Computed values

NaTlNiCl6 (P-31c); r²SCAN+U+rVV10; 300 K effective density of valence-band states NV 9.7e+20 cm⁻³; spacing between the uppermost valence band and the next one of like spin 0.00 eV; absolute VBM↑–VBM↓ separation 0.11 eV
CsInNbCl6 (C2/c); r²SCAN+rVV10; 300 K effective density of valence-band states NV 2.4e+20 cm⁻³; spacing between the uppermost valence band and the next one of like spin 0.00 eV; absolute VBM↑–VBM↓ separation 1.27 eV
Co3O2(BO3) (Pbam); r²SCAN+U; 300 K effective density of valence-band states NV 3.1e+19 cm⁻³; spacing between the uppermost valence band and the next one of like spin 0.15 eV; absolute VBM↑–VBM↓ separation 0.23 eV
cubic Yb2Ge2O7; r2SCAN meta-GGA; 300 K effective density of valence-band states NV 1.4e+21 cm⁻³; spacing between the uppermost valence band and the next one of like spin 0.00 eV; absolute VBM↑–VBM↓ separation 0.33 eV
huntite-type YCr3(BO3)4; r²SCAN+U; 300 K effective density of valence-band states NV 1.4e+20 cm⁻³; spacing between the uppermost valence band and the next one of like spin 0.04 eV; absolute VBM↑–VBM↓ separation 1.00 eV
SrLaTiO4 (Aem2); r²SCAN+U; 300 K effective density of valence-band states NV 5.9e+20 cm⁻³; spacing between the uppermost valence band and the next one of like spin 0.00 eV
KIn2PuI6 (R3); r²SCAN+rVV10; 300 K effective density of valence-band states NV 1.3e+19 cm⁻³; spacing between the uppermost valence band and the next one of like spin 0.15 eV; absolute VBM↑–VBM↓ separation 0.15 eV
CsCuNpS3 (Cmcm); r²SCAN+rVV10; 300 K effective density of valence-band states NV 1.8e+20 cm⁻³; spacing between the uppermost valence band and the next one of like spin 0.05 eV; absolute VBM↑–VBM↓ separation 0.25 eV
C14H9CuNO5 (P21); r²SCAN+rVV10; 300 K effective density of valence-band states NV 1.3e+21 cm⁻³; spacing between the uppermost valence band and the next one of like spin 0.00 eV; absolute VBM↑–VBM↓ separation 0.33 eV
Li3Np2PuSe6 (C2/m); r2SCAN meta-GGA; 300 K effective density of valence-band states NV 6.5e+19 cm⁻³; spacing between the uppermost valence band and the next one of like spin 0.06 eV; absolute VBM↑–VBM↓ separation 1.52 eV